First-principles data

CaMg$_{5}$Sn$_{2}$ [No. 71] by r2SCAN meta-GGA -> permittivity at 633 nm (ε1) 4.9, permittivity at 633 nm (ε2) 30
scheelite-type BaWO$_{4}$, hydrogen interstitial (H$_{\mathrm{i}}$) by DD-RSH-CAM (remark: further charges may be stable) -> transition level above valence band (+1/-1) 5.61 eV, transition level below conduction band (+1/-1) 2.65 eV
Na$_{2}$HgSiS$_{3}$Se [No. 8] by PBEsol+D3 -> volume 22.2 Å³ per atom
monoclinic HfO$_{2}$, magnesium-vacancy pair (Mg$_{\mathrm{Hf}}$–Vac$_{\mathrm{O}}$) by HSE06 hybrid DFT (remark: at or just beyond a band edge in HSE06) -> transition level above valence band (-2/-3) 5.77 eV, transition level below conduction band (-2/-3) -0.09 eV